crystal	symmetry	system	functional	remark	result
ordered Hg0.25Zn0.75Se0.75Te0.25	No. 156	-	PBEsol	-	E_form -0.5 eV/atom
OSrTeZn	No. 160	-	r2SCAN	-	calculated E_gap 2.5 eV
radium magnesium hydride RaMg2H6	No. 123	-	r2SCAN	-	⟨q_Bader⟩(Ra) 1.42 e; ⟨q_Bader⟩(Mg) 1.67 e; ⟨q_Bader⟩(H) -0.79 e
magnesium zinc selenide MgZn2Se3	No. 44	-	PBEsol	-	calculated E_gap 1.6 eV
Ni-Rh-Al compound NiRhAl2	No. 123	-	r2SCAN	-	dNN(Ni–Al) 2.54 Å; dNN(Rh–Al) 2.54 Å
A15 AuTa3	-	copper on the tantalum site (Cu_{Ta}), 1 in every 24 substituted	PBEsol	-	DOS near EF (about ±0.4 eV) 0.966 states/eV per atom
nickel rhodium fluoride NiRh2F12	No. 2	-	r²SCAN+U+rVV10	-	E_hull 0.0 meV per atom; volumetric mass density 4.51 g/cm3
Th-Pt-Cu-Al compound Th2Pt3CuAl4	No. 115	-	r2SCAN	-	Fermi-level density of states 0.59 per eV per atom
As3Be4Ga4SbTe4	No. 17	(110) slab	r²SCAN+rVV10	-	surface ionization potential 5.2 eV
rubidium calcium cadmium bromide Rb2CaCdBr6	No. 14	-	r²SCAN+rVV10	-	average Bader volume per Rb atom 28.8 Å3; average Bader volume per Ca atom 13.6 Å3; average Bader volume per Cd atom 16.8 Å3; average Bader volume per Br atom 40.0 Å3
TiV5C4	C2/m	-	PBEsol	-	G 122 GPa; modulus of elasticity in tension 312 GPa
Sc2Pd3Ge2	C2/m	-	r2SCAN	-	⟨q_Bader⟩(Sc) 1.63 e; ⟨q_Bader⟩(Pd) -0.67 e; ⟨q_Bader⟩(Ge) -0.63 e
calcium hafnium tantalum arsenide Ca2HfTaAs4	No. 10	-	r2SCAN	-	Hf 5d PDOS per atom integrated over occupied states 2.9; Ta 5d PDOS per atom integrated over occupied states 3.8; DOS-weighted average of E − EF over occupied Ta 5d states -3.23 eV; As 4s PDOS per atom integrated over occupied states 1.6; DOS-weighted average of E − EF over occupied As 4s states -11.21 eV; As 4p PDOS per atom integrated over occupied states 4.2
erbium iron germanide ErFe4Ge2	No. 58	-	r2SCAN	metallic, and in good metals electrons carry most of the heat	bulk modulus divided by modulus of rigidity 1.87; longitudinal wave speed cL 4.98 km/s; shear-wave speed cs 2.78 km/s; average sound velocity 3.10 km/s; characteristic Debye temperature Θ 375 K; glass limit of κ_lat 0.97 W/mK
ordered LaPdAs0.5P0.5	No. 187	-	r2SCAN	-	reflectivity for light of wavelength 450 nm 38 %; reflectivity for light of wavelength 550 nm 47 %; reflectivity for light of wavelength 633 nm 50 %; reflectivity for light of wavelength 650 nm 51 %
Sr-Rh-Al compound SrRhAl6	No. 123	-	r2SCAN	-	⟨q_Bader⟩(Sr) 1.29 e; ⟨q_Bader⟩(Rh) -3.82 e; ⟨q_Bader⟩(Al) 0.42 e